DFT results

| crystal | space group | method | result |
|---|---|---|---|
| VPd2Pt | P4/mmm | HISS | volume of the unit cell 59.32 Å³; number of atoms in the cell 4 |
| Ca2LaNbO6 | C2/m | DFT (r2SCAN) | volume of the unit cell 285.7 Å³; number of formula units Z 2 |
| Ag3BiCl7 | Cm | r2SCAN+rVV10 | volume of the unit cell 568.5 Å³; number of atoms in the cell 22 |
| Te | C2/m | PET-MAD-S 1.6 (machine-learned potential) | volume of the unit cell (2 atoms) 64.92 Å³; volume per atom 32.46 Å³ |
| Au3Zn8 | C2/m | PET-OMat-S (machine-learned potential) | volume of the unit cell 342.3 Å³; number of formula units Z 2 |
| ZnMn3O(PO4)3 | P2_1/m | r2SCAN+U | volume of the unit cell 480.8 Å³; number of formula units Z 2; volume per atom 12.02 Å³ |
| In2GaAlAs4 | Pmm2 | DFT (LDA) | volume of the unit cell 198.7 Å³; number of atoms in the cell 8 |
| LaCr2Ge2 | I4/mmm | DFT-PBE | volume of the unit cell (Z = 2) 191.9 Å³; volume per atom 19.19 Å³ |
| TiSnSiO6 | P1 | DFT (r2SCAN) | volume of the unit cell 131.3 Å³; number of atoms in the cell 9 |
| ZrGe2 | Cmcm | DFT (r2SCAN) | volume of the unit cell (Z = 4) 219.1 Å³ |
| Yb3As2 | R-3 | DFT-PBE | volume of the unit cell (hexagonal axes, Z = 9) 1164 Å³ |
| TiPd2 | I4/mmm | DFT-PBEsol | volume of the unit cell (6 atoms) 89.35 Å³ |
| InBiC3N6 | R3c | DFT-PBEsol | volume of the unit cell (hexagonal axes) 1041 Å³; number of formula units Z 6 |
| calcium-ferrite-type CaGa2O4 | Pnma | DFT (r2SCAN) | volume of the unit cell (Z = 4) 288.1 Å³; volume per atom 10.29 Å³ |
| TaV2Ru | F-43m | PET-OMat-S (machine-learned potential) | volume of the unit cell 233.9 Å³; number of atoms in the cell 16 |
| BaCaTiNbO6 | P4mm | DFT-PBE | volume of the unit cell 130.3 Å³; number of formula units Z 1 |